Simulation summary

tetragonal Cs$_{2}$Th(PO$_{4}$)$_{2}$ in I4$_{1}$/amd, No. 141 | r2SCAN | energy above hull: 0.0 meV/atom | cohesive energy: 5.76 eV/atom | density: 4.98 g/cm³ | formation energy with spin-orbit coupling: -2.931 eV/atom
monoclinic C$_{8}$H$_{4}$O$_{6}$U in C2/c, No. 15 | r2SCAN+rVV10 | energy above hull: 166 meV/atom | cohesive energy: 5.94 eV/atom | density: 3.34 g/cm³ | formation energy with spin-orbit coupling: -0.988 eV/atom
wurtz-stannite Cu$_{2}$CdSiSe$_{4}$ | r2SCAN | energy above hull: 0.0 meV/atom | cohesive energy: 3.43 eV/atom | density: 5.40 g/cm³
trigonal strontium yttrium silver fluoride SrYAgF$_{6}$ in P$\bar{3}$1c, No. 163 | r2SCAN | energy above hull: 129 meV/atom | cohesive energy: 5.12 eV/atom | density: 4.17 g/cm³